Simulation summary

Task: estimate the PET-MAD-S 1.6 (machine-learned potential) result for tetragonal PbTiO₃ (space group I4/mcm).
Answer: cell volume V 243.5 Å³ and number of formula units Z 4

Task: estimate the r²SCAN result for orthorhombic PbSn₂CdTe₄ (space group Pmmm).
Answer: conventional cell volume 254.7 Å³ and number of atoms in the cell 8